DFT-r2SCAN gives Mo2Co [I4/mcm] a density of 10.02 g/cc, a mean nearest-neighbour distance of 2.479 Å, an a of 5.909 Å, a c-axis lattice parameter of 4.763 Å and a Mo-site bond length averaged over the 15 nearest neighbours of 2.874 Å. DFT-r2SCAN gives LiMgTi2TaC2O3 [P21/m, No. 11] a density of 6.31 g/cc, a formation energy ΔE_cp relative to the most competing phases of 51 meV/atom, a cohesion energy of 6.49 eV per atom and a density of states at the Fermi level of 0.14 per eV per atom. DFT-r2SCAN predicts that amorphous Ni77N23 (remark: a learned potential made the glass) has a density of 7.849 g/cc, an average number of nearest neighbors per atom of 10.417, an average bond distance of 2.395 Å and an energy of formation of 0.153 eV per atom. DFT-r2SCAN gives Ti2WZn [Fm-3m, No. 225] a density of 9.21 g/cc, a formation energy ΔE_cp relative to the most competing phases of 78 meV/atom, a cohesion energy of 4.79 eV per atom and a density of states at the Fermi level of 0.94 per eV per atom. DFT-r2SCAN gives Mn6Fe7 [C2/m] a density of 7.32 g/cc, a formation energy ΔE_cp relative to the most competing phases of 100 meV/atom, a cohesion energy of 3.90 eV per atom and a density of states at the Fermi level of 0.72 per eV per atom. DFT-PBEsol gives LaRuGa5 [P4/mmm, No. 123] a density of 7.342 g/cc, a mean nearest-neighbour distance of 2.698 Å, an a of 4.358 Å, a c-axis lattice parameter of 7.010 Å and a Ru-site bond length averaged over the 8 nearest neighbours of 2.544 Å. DFT-r2SCAN predicts that Sc6Ga2N [Fm-3m] has a density of 4.140 g/cc, a mean nearest-neighbour distance of 2.376 Å, an a of 8.789 Å and a N-site bond length averaged over the 6 nearest neighbours of 2.167 Å. DFT-r2SCAN predicts that Sc3N2S [P63/mmc, No. 194] has a density of 4.05 g/cc, a formation energy ΔE_cp relative to the most competing phases of 21 meV/atom, a cohesion energy of 6.24 eV per atom and a density of states at the Fermi level of 0.21 per eV per atom. DFT-r2SCAN gives K2Al2Sb2O7 [P-3m1, No. 164] a density of 3.64 g/cc, a formation energy ΔE_cp relative to the most competing phases of -44 meV/atom and a cohesion energy of 4.94 eV per atom. DFT-r2SCAN predicts that CaLaC [C2/m, No. 12] has a density of 3.36 g/cc. DFT-r2SCAN gives Nb3Al2C [P4132, No. 213] a density of 6.41 g/cc, a formation energy ΔE_cp relative to the most competing phases of -24 meV/atom, a cohesion energy of 6.24 eV per atom and a density of states at the Fermi level of 0.29 per eV per atom. DFT (LDA) gives Co5Ga8 [I-43m, No. 217] a density of 9.05 g/cc, a formation energy ΔE_cp relative to the most competing phases of 158 meV/atom and a density of states at the Fermi level of 0.70 per eV per atom. DFT-r2SCAN predicts that BaMo2Te4 [P-1, No. 2] has a density of 6.77 g/cc and a cohesion energy of 3.84 eV per atom. r2SCAN+rVV10 predicts that 2H-VTe2 has a density of 6.52 g/cc, a formation energy ΔE_cp relative to the most competing phases of 139 meV/atom, a cohesion energy of 3.72 eV per atom and a density of states at the Fermi level of 0.24 per eV per atom. r2SCAN+rVV10 gives amorphous Ge10Se54Te36 (remark: a learned potential made the glass) a density of 4.872 g/cc, a modulus of elasticity of 15.635 GPa, an average number of nearest neighbors per atom of 2.317, an average bond distance of 2.539 Å and an energy of formation of 0.011 eV per atom. DFT-r2SCAN gives Sr23Hf4SnO32 [Cmmm, No. 65] a density of 5.37 g/cc, a formation energy ΔE_cp relative to the most competing phases of 54 meV/atom and a cohesion energy of 5.78 eV per atom.